{"compound": "sodium cuprate(III)", "space_group": "Cmcm, #63", "method": "r2SCAN+U+rVV10", "unit cell volume [Å³]": 200.6, "number of formula units Z": 4}
{"compound": "Nd5As4O12Cl3", "space_group": "P2/c, #13", "method": "r2SCAN", "unit cell volume (48 atoms) [Å³]": 785.8}